DFT results

compound, symmetry, theory, result
CsAg, Fm-3m, r2SCAN, B_0 6 GPa
Ca5Ge2P6, Pbam, r2SCAN shifted to the HSE06 gap, long-wavelength index of refraction 3.20; electronic contribution to the dielectric constant 10.3; refractive index at 589 nm 3.52; long-wavelength refractive-index anisotropy 0.373; birefringence (λ = 589 nm) 0.227; direct absorption edge (α = 1 μm⁻¹) 0.83 eV
Al4(P2S6)3, C2, r2SCAN+rVV10, stiffness coefficient c44 7.3 GPa; stiffness coefficient c55 8.3 GPa; stiffness coefficient c66 47.3 GPa; stiffness coefficient c15 1.7 GPa; stiffness coefficient c25 -1.8 GPa; stiffness coefficient c35 0.2 GPa
MgFeRhO4, P4122, r2SCAN+U, n-type DOS effective mass 18 m0; effective DOS N_c (T = 300 K) 1.9e+21 per cm³; energy separation to the next conduction band of the same spin 0.00 eV; hole effective mass m_h* 3.6 m0; valence band DOS mass 3.4 m0; N_V (300 K) 1.5e+20 per cm³